Calculated properties

According to r2SCAN with HSE06 band edges, a Cl-for-O substitution in calcium zinc oxide Ca₂ZnO₃ in Cmc2₁, #36 (Wyckoff site 8b, x = 0.15, y = 0.18, z = 0.51, growth conditions minimizing the defect formation energy) (remark: further charges may be stable) has a formation energy at the VBM for charge state -1 of 7.06 eV.
At the r2SCAN level, the sodium gold iodide Na₃AuI₂ in I4/mmm, #139 shows a wavenumber of the lowest-lying optical phonon at the Brillouin zone centre (negative if imaginary) of 22.64 cm^-1, a one-third of the trace of the high-frequency dielectric tensor of 3.844, an isotropically averaged refractive index n(λ → ∞) of 1.961 and an optical anisotropy Δn (ne − no) of -0.029.
At the HSE06 level, GaAl₃BAs₅ in R3m, #160 shows a wavenumber of the lowest-lying optical phonon at the Brillouin zone centre (negative if imaginary) of 50.60 cm^-1.
At the r2SCAN level, the zinc indium oxide Zn₂In₂O₅ in R3m, #160 (remark: signs depend on the cell's orientation) shows a Pockels tensor component r33 (electronic part) of 0.30 pm/V, a Pockels tensor component r22 (electronic part) of -0.31 pm/V, a Pockels tensor component r13 (electronic part) of 0.02 pm/V and a Pockels tensor component r51 (electronic part) of 0.02 pm/V.